Crystal, Space group, Method, Volume per atom [Å3/atom]
rhombohedral intermetallic BaCuZnAl, R3m, HSE03, 25
rhombohedral strontium yttrium scandium telluride (Sr3Y3ScTe8), R-3m, r2SCAN+rVV10, 34